| formula | symmetry | system | theory | remark | result |
|---|---|---|---|---|---|
| Pt<sub>5</sub>NaGe<sub>2</sub> | Immm | - | DFT (r2SCAN) | - | hyperbolic window width 0.00 eV; ⟨ε<sub>2</sub>^inter⟩ (800–2500 nm) 29 |
| hexagonal GaInO<sub>3</sub> | P6<sub>3</sub>/mmc | - | revPBE+D3 | - | heat of formation -1.70 eV per atom |
| Pu<sub>2</sub>SrK<sub>3</sub>O<sub>9</sub> | Cm | - | DFT (r2SCAN) | - | magnetization 0.048 T |
| YV<sub>x</sub>Mn<sub>1−x</sub>O<sub>3</sub> (x = 0.75) | Pnma | disordered solid solution | hybrid DFT (HSE06) | - | computed bandgap 1.39 eV |
| P42/mnm IrO2(110) on P21/c Co2Al9(001) | - | - | r2SCAN+rVV10 | - | work of separation per unit area 4.04 J/m2; shortest interatomic distance across the interface 1.86 Å; contact potential difference V<sub>CPD</sub> 1.60 eV |
| non-crystalline Ga–As–Se (24 at.% Ga, 34 at.% As and 42 at.% Se) | - | - | r2SCAN+rVV10 | a learned potential made the glass; this method failed its lab check; its conductivities tend to be low | vibrational thermal conductivity at 600 K in the Allen–Feldman model 0.199 W m-1 K-1 |
| Zn<sub>4</sub>CdMg<sub>3</sub>S<sub>8</sub> | Cm | Sb on the Mg site (site 2 of 3), 1 in every 6 substituted | r2SCAN+D3(BJ) | - | net μ<sub>spin</sub> per cell 1 μB; maximum local spin moment 0.312 μB |
| tetragonal TmAgTe₂ | - | hole carriers | hybrid DFT (HSE06) | - | 300 K Seebeck coefficient when doped to 1e+18 carriers per cubic centimeter 369 μV/K; 300 K Seebeck coefficient when doped to 1e+19 carriers per cubic centimeter 182 μV/K; 300 K Seebeck coefficient when doped to 1e+20 carriers per cubic centimeter 66 μV/K; 300 K Seebeck coefficient when doped to 1e+21 carriers per cubic centimeter 38 μV/K |
| Ti<sub>2</sub>GeH | I4/mcm | - | DFT (r2SCAN) | - | N(E<sub>F</sub>) 0.45 per eV per atom |
| C<sub>12</sub>H<sub>9</sub>ClN<sub>4</sub>Pt | C2/c | - | r2SCAN+rVV10 | - | C–H nearest-neighbor distance 1.08 Å; C–N nearest-neighbor distance 1.33 Å; closest C–C contact distance 1.38 Å; Pt–C nearest-neighbor distance 1.91 Å; Pt–Cl nearest-neighbor distance 2.43 Å |
| rubidium hexafluorogermanate | Fdd2 | - | a fit to the RPA's screening (on r2SCAN's bands) | - | screening wave vector 1.38 Å⁻¹ |
| Rh3TeBr7 | P3m1 | - | r2SCAN+rVV10 | - | splitting of the top two valence bands 0.09 eV |
| alpha-thorium dicarbide | C2/c | - | DFT (r2SCAN) | - | reflectivity for light of wavelength 450 nm 48 %; reflectivity for light of wavelength 550 nm 70 %; reflectivity for light of wavelength 633 nm 70 %; reflectivity for light of wavelength 650 nm 70 % |
| Mo<sub>3</sub>V<sub>4</sub>Nb<sub>2</sub> | C2/m | - | DFT (r2SCAN) | - | ω<sub>p</sub> 5.15 eV; r.m.s. Fermi speed 3.93 ×10⁵ m/s; ρ·λ 8.26 ×10⁻¹⁶ Ω m²; smallest intraband plasma frequency 4.98 eV; ħω_p (max) 5.30 eV; resistivity–mean free path product along the best axis 8.00 ×10⁻¹⁶ Ω m² |
| Ga<sub>5</sub>AsSe<sub>4</sub> | Immm | - | DFT-PBEsol | - | heat of formation -0.35 eV per atom |
| NpCuPb<sub>2</sub>S<sub>5</sub> | Cmc2<sub>1</sub> | - | DFT (r2SCAN) | - | electron effective mass along the b axis 2.0 m_0; a-axis electron effective mass 2.7 m_0; electron effective mass along [001] 22 m_0 |
| baddeleyite (zirconium(IV) oxide) | - | Mg-Ga pair (Mg<sub>Zr</sub>–Ga<sub>Zr</sub>) | DFT (r2SCAN) | - | metastable (2-/3-) triple acceptor level above the valence band 0.81 eV |
| Ti<sub>4</sub>Ca<sub>4</sub>O<sub>11</sub> | P1 | - | hybrid DFT (HSE06) | - | computed bandgap 0.61 eV |
| Mn<sub>3</sub>V<sub>3</sub>C | Fd-3m | double counting: fixed, bands: r2scan, kelvin: 600 | r2SCAN+DMFT at 600 K with a fixed double counting, paramagnetic | - | DMFT gap in the paramagnetic phase 0.0 eV; m*/m<sub>DFT</sub> from DMFT 1.38; Sommerfeld coefficient γ per formula unit from DMFT 36.7 mJ/(mol K²); maximum single-axis long-lived local moment of the paramagnetic phase from DMFT 0.45 μB; highest DMFT-calculated instantaneous local moment along the quantization axis 2.00 μB |
| RhNi<sub>2</sub>Si<sub>2</sub> | C2/m | - | DFT (r2SCAN) | - | interband contribution to ε<sub>2</sub> at 3 eV 12; interband contribution to ε<sub>2</sub> at 5 eV 9.4 |
| TiPtTe4 | P2/m | at 2 GPa | OFR2 | - | density of states within about 0.2 eV of the Fermi energy 0.565 states/eV per atom |
| LaGaOSe2 | Pca21 | (110) surface, ending in LaSe over Ga, from the bulk band edges | DFT (r2SCAN) | - | surface electron affinity (EA) 3.22 eV |
| C<sub>10</sub>H<sub>12</sub>O<sub>3</sub>N<sub>2</sub> | P1 | - | r2SCAN+rVV10 shifted to the HSE06 gap | - | direct optical absorption onset E<sub>onset</sub> at 1 μm⁻¹ 6.29 eV; computed absorption edge offset above E<sub>g</sub> 0.16 eV; direct optical absorption onset E<sub>onset</sub> at 10 μm⁻¹ 6.59 eV; α at 589 nm (direct transitions only) 0.00 per μm; ideal PCE at 0.5 μm absorber thickness (direct transitions only) 0.0 % |
| Sr2BN2F | Pnma | N on B's site | r2SCAN with HSE06 band edges | - | (2+/+) double donor level above the valence band 1.24 eV; (2+/+) double donor level below the conduction band 2.50 eV; (+/0) donor level above the valence band 1.25 eV; (+/0) donor level below the conduction band 2.49 eV; (0/-) acceptor level above the valence band 3.15 eV; (0/-) acceptor level below the conduction band 0.59 eV |